DFT results

YZnSbS (R-3m) by rVV10 => elastic constant C11 87.44 GPa, elastic constant C12 50.58 GPa, elastic constant C13 35.29 GPa, elastic constant C33 94.93 GPa, elastic constant C44 2.40 GPa
Br₃Cs (R3̄m) by DFT-LDA => elastic constant C11 11.07 GPa, elastic constant C12 11.08 GPa, elastic constant C13 8.23 GPa, elastic constant C33 11.61 GPa, elastic constant C44 -1.05 GPa
AgC₂Cs (P4/mmm) by PET-OMat-S (machine-learned potential) => elastic constant C11 17.71 GPa, elastic constant C12 10.40 GPa, elastic constant C13 0.51 GPa, elastic constant C33 215.1 GPa, elastic constant C44 -0.07 GPa
AgGa₅Ta₂ (P4/mmm) by SevenNet-0 (machine-learned potential) => elastic constant C11 103.0 GPa, elastic constant C12 115.9 GPa, elastic constant C13 74.22 GPa, elastic constant C33 136.3 GPa, elastic constant C44 -20.10 GPa